Simulation summary

## Tl$_{2}$BaThI$_{8}$ (P2/m)
r2SCAN+rVV10 results
hull distance: 94 meV atom⁻¹
energy of cohesion: 3.35 eV per atom
crystallographic density D$_{x}$: 5.06 g cm⁻³
formation energy with SOC: -1.234 eV per atom

## RbNaMnI$_{4}$ (P2$_{1}$/m)
r2SCAN+U+rVV10 results
hull distance: 34 meV atom⁻¹
crystallographic density D$_{x}$: 3.98 g cm⁻³
formation energy with SOC: -1.226 eV per atom